DFT results

natrochalcite-type NaNi₂H₃S₂O₁₀ was studied in r²SCAN+U, where its Weiss temperature equals 9.1 K. tetragonal SrMnRhP₂ (#119) was studied in r2SCAN meta-GGA, where its Weiss temperature equals -913 K. Within r2SCAN meta-GGA, Ba2MgRhO6 (Fm-3m) is found to have a Weiss temperature of -243 K. monoclinic KFeVS₃ (#11) was studied in r2SCAN meta-GGA, where its Weiss temperature equals -1520 K. tetragonal Sc₅Ge₃ (#140) was studied in r2SCAN meta-GGA, where its Weiss temperature equals 65 K. tetragonal Rh₂VIn (#123) was studied in r2SCAN meta-GGA (remark: With all its spins parallel, the crystal lies 12 meV per spin above this order in r2SCAN, which is far more than in the model. So its spins don't follow the model, and none of these values can be relied on), where its Weiss temperature equals 309 K. monoclinic CsCrAs₂O₇ (#14) was studied in r²SCAN+U, where its Weiss temperature equals 1.2 K. Within r2SCAN meta-GGA, orthorhombic CsIrTaO₆ (#74) is found to have a Weiss temperature of 35 K. orthorhombic NiPt(NH₃)₄(C₂O₄)₂·4H₂O (#23) was studied in r²SCAN+U+rVV10, where its Weiss temperature equals -1.4 K. Within r²SCAN+U, monoclinic Na₃Ni₂CoO₆ (#12) is found to have a Weiss temperature of 98 K. trigonal NaZnVF₆ (#163) was studied in r²SCAN+U, where its Weiss temperature equals -0.65 K. SrCuMg(PO4)2 (P-1) was studied in r²SCAN+U, where its Weiss temperature equals -1.7 K.